{"formula": "FeNiGeSi", "sg": "P2_1", "xc": "PBE", "unit-cell volume (Z = 2) [Å³]": 95.70}
{"formula": "rock-salt silver bromide", "sg": "Fm-3m", "xc": "HSE06", "unit-cell volume (8 atoms) [Å³]": 199.0}
{"formula": "Cs2CAs2", "sg": "C2/m", "xc": "PET-OMAD-S (machine-learned potential)", "unit-cell volume [Å³]": 384.1, "number of formula units Z": 2}
{"formula": "Ba8Sb4OF2", "sg": "I4/mmm", "xc": "r²SCAN+rVV10", "unit-cell volume [Å³]": 1020, "number of formula units Z": 2}